calcium beryllium zinc phosphide CaBe2Zn2P3 (R-3m, No. 166) by r2SCAN → volume of the unit cell (hexagonal axes) 401.8 Å³, number of formula units Z 3
Cu-Ga compound Cu3Ga (Pm-3m, No. 221) by r2SCAN → conventional cell volume 48.55 Å³, number of atoms in the cell 4